Simulation summary

hcp Ti | GGA-PBE | cell volume V (2 atoms) 34.59 Å³
AlB3P4 (P-43m, no. 215) | SCAN | unit cell volume 110.2 Å³ | number of atoms in the cell 8
GeNiPtSi (P4mm, no. 99) | GGA-PBEsol | volume of the unit cell (4 atoms) 54.58 Å³
beta-AgI | optB86b-vdW | volume of the unit cell 139.5 Å³ | number of atoms in the cell 4
Au9Nb2Sb (P-3m1, no. 164) | MACE-MPA-0 (machine-learned potential) (remark: doubtful: it relaxed to a cell whose proportions differ from the given one's by over 8%) | unit-cell volume (12 atoms) 224.6 Å³
YB12 (Fm-3m) | PET-OMat-S (machine-learned potential) | unit cell volume 420.2 Å³ | number of formula units Z 4
At3Sb (R-3, no. 148) | PET-MAD-S 1.6+D3(BJ) (machine-learned potential) | conventional cell volume (hexagonal axes, Z = 6) 1037 Å³ | volume per atom 43.21 Å³
CaNbO6PbZr (F-43m, no. 216) | GGA-PBEsol | unit-cell volume 537.9 Å³ | number of formula units Z 4
B2 RuTa (Pm-3m, no. 221) | MACE-MPA-0 (machine-learned potential) | unit cell volume 31.79 Å³ | number of formula units Z 1 | volume per atom 15.89 Å³
1T-Se2Ta | rev-vdW-DF2 | cell volume (3 atoms) 66.81 Å³
O7TiV2 (P21/c, no. 14) | r²SCAN+U | volume of the conventional unit cell 917.4 Å³ | number of atoms in the cell 60
I2Pb (Cmc21, no. 36) | r²SCAN+rVV10 | conventional cell volume 509.0 Å³ | number of atoms in the cell 12